Computed values

MgRhZn (space group P-62m) was studied in DFT-r2SCAN, where its conventional cell volume equals 142.7 Å³ and its number of formula units Z equals 3. Al2MoO6 (space group P42/mnm) was studied in PBE0, where its conventional cell volume (18 atoms) equals 171.4 Å³. Within r2SCAN+rVV10, CNbO4 (space group P21/c) is found to have a conventional cell volume of 329.3 Å³, a number of atoms in the cell of 24 and a volume per atom of 13.72 Å³. AgAl3AsPTe2 (space group I212121) was studied in DFT-r2SCAN, where its conventional cell volume equals 828.1 Å³, its number of atoms in the cell equals 32 and its volume per atom equals 25.88 Å³. Pb3SnTe4 (space group Cmmm) was studied in DFT-r2SCAN, where its conventional cell volume equals 548.5 Å³ and its number of formula units Z equals 2. Within vdW-DF3-opt1, AuSr4Zn (space group P4/mmm) is found to have a conventional cell volume (6 atoms) of 217.6 Å³ and a volume per atom of 36.26 Å³. Within r2SCAN+rVV10, Cs5LaTe8 (space group I-4) is found to have a conventional cell volume of 1309 Å³ and a number of formula units Z of 2. Within PET-MAD-S 1.6 (machine-learned potential), cubic perovskite STO is found to have a conventional cell volume (Z = 1) of 59.59 Å³ and a volume per atom of 11.92 Å³.